GdPdSb2 (#129) was studied in optPBE-vdW, where its magnetic moment equals 1.72 μB/atom. a (100)-oriented Pu2Pd2In surface (#127) (3.7 Å thick) was studied in HSE06 (remark: not the ground state), where its magnetic moment equals 2.24 μB/atom. Within r2SCAN+rVV10, Cd4MnTe5 (#82) is found to have a magnetic moment of 0.00 μB/atom. NiSiP (#216) (at the lattice parameters of NiAlP) was studied in LDA, where its magnetic moment equals 0.00 μB/atom. Within r2SCAN, Cu3B6O12·H2O (#43) is found to have a magnetic moment of 0.08 μB/atom. Within r2SCAN+rVV10, AlNbO3 (P-6m2) is found to have a magnetic moment of 0.00 μB/atom. Within r2SCAN+U, CoCrF6 (#2) is found to have a magnetic moment of 0.12 μB/atom. Within r2SCAN, Ti3CrC4 (#194) is found to have a magnetic moment of 0.00 μB/atom. CaV4CoInSi (#63) was studied in r2SCAN (remark: the magnetic order is undecided), where its magnetic moment equals 0.05 μB/atom. Within r2SCAN+rVV10, ScP2Se6 (R3) is found to have a magnetic moment of 0.11 μB/atom. Within optB88-vdW, Heusler Ni2TiIn is found to have a magnetic moment of 0.00 μB/atom. RbNb6Se8 (#147) was studied in r2SCAN+rVV10, where its magnetic moment equals 0.00 μB/atom. Within r2SCAN+rVV10, Gd2CdSe4 (#227) is found to have a magnetic moment of 0.00 μB/atom. PbBiVO5 (P-1) was studied in r2SCAN, where its magnetic moment equals 0.00 μB/atom. CaSc2Ni (#62) was studied in r2SCAN, where its magnetic moment equals 0.04 μB/atom. Fe7Si2O12 (#15) was studied in PBEsol+SOC, where its magnetic moment equals 1.20 μB/atom. Lu3Al5O12 (#230) was studied in r2SCAN0, where its magnetic moment equals 0.00 μB/atom. Within PBEsol, spinel MgV2O4 ([001] axis strained uniaxially by -1.6%) (remark: not the ground state) is found to have a magnetic moment of 0.54 μB/atom. Within r2SCAN, In2B (#14) is found to have a magnetic moment of 0.00 μB/atom. Within PBEsol, Ca2MnBiO6 (#12) ([010] axis strained uniaxially by -0.8%) is found to have a magnetic moment of 0.27 μB/atom. Cr2NiRh (#59) was studied in r2SCAN, where its magnetic moment equals 0.00 μB/atom. ScZrFe4 (F-43m) was studied in r2SCAN, where its magnetic moment equals 1.16 μB/atom. Within r2SCAN, ScMgZrTi (#99) is found to have a magnetic moment of 0.00 μB/atom. Within r2SCAN, Fe7C3 (P63mc) is found to have a magnetic moment of 1.49 μB/atom. CaRh4O8 (#166) was studied in r2SCAN, where its magnetic moment equals 0.00 μB/atom. LaV3SiBi (Amm2) was studied in r2SCAN (remark: the magnetic order is undecided), where its magnetic moment equals 0.10 μB/atom. Within r2SCAN+U, MnCO3 (P2/c) is found to have a magnetic moment of 0.00 μB/atom. Y3AlN (Pm-3m) was studied in r2SCAN, where its magnetic moment equals 0.00 μB/atom. Y6IrO12 (R-3) was studied in r2SCAN, where its magnetic moment equals 0.00 μB/atom. Within r2SCANh, SrCaGe2O6 (Pmn21) is found to have a magnetic moment of 0.00 μB/atom. Within r2SCAN, Rb2NiCl5 (#107) is found to have a magnetic moment of 0.12 μB/atom. Within r2SCAN+rVV10, ErBiS3 (#62) (remark: 4f moments left out) is found to have a magnetic moment of 0.00 μB/atom.